r²SCAN with HSE06 band edges gives F at the O position in β-Al2TiO5 (space group #63) (site 8f at 0 0.04 0.62) an E_ZPL (hole capture, initial charge 0) of 3.83 eV, a relaxation energy E_rel (hole capture, initial charge 0) of 0.70 eV, an average phonon energy ⟨ħω⟩ for hole trapping at a defect of charge 0 of 93 meV, a lower bound on the Huang–Rhys factor S for hole capture in charge state 0 of 7.5, a classical barrier for nonradiative hole capture in charge state 0 of 3.51 eV and a peak photon energy emitted if hole capture by the 0 charge state is radiative of 3.13 eV.
r2SCAN meta-GGA gives Ag3AuIn (space group #62) a silver 4d occupation number per atom of 9.8, an EF-referenced center of mass of the occupied Ag 4d partial DOS of -4.90 eV, a gold 5d occupation number per atom of 9.7, an EF-referenced center of mass of the occupied Au 5d partial DOS of -4.56 eV, an indium 5s occupation number per atom of 1.3 and an EF-referenced center of mass of the occupied In 5s partial DOS of -5.91 eV.
MACE-MPA-0 (machine-learned potential) gives C54 NbSi2 a lowest zone-center optical phonon frequency (negative if imaginary) of 176.4 cm-1.
r²SCAN+rVV10 gives ICl (space group P21/c) an average atomic basin volume of iodine from Bader analysis of 36.6 Å^3 and an average atomic basin volume of chlorine from Bader analysis of 29.9 Å^3.
DFT (PBEsol) gives GaAl2PAs2 (space group #71) a lowest zone-center optical phonon frequency (negative if imaginary) of 81.30 cm-1.
r2SCAN meta-GGA predicts that Gd3CO2 (space group #71) has a cell volume per atom of 15.4 Å³ per atom.
r²SCAN+rVV10 gives ordered CaSn0.5Ge0.5Se2 (space group #10) a cell volume per atom of 25.6 Å³ per atom.
r2SCAN meta-GGA predicts that TiCoRuGe (space group #216) has an absorption cross section per unit volume of a small sphere in water from 400 to 700 nm of 5.7 μm²/μm³ and an absorption cross section per unit volume of a small sphere in water from 700 to 1350 nm of 2.9 μm²/μm³.